- CaBe2Ge2-type SmNi2As2: r2SCAN superconducting critical temperature Tc at μ* = 0.10 without 4f magnetic moments 1.1 K, superconducting critical temperature Tc at μ* = 0.16 without 4f magnetic moments 0.30 K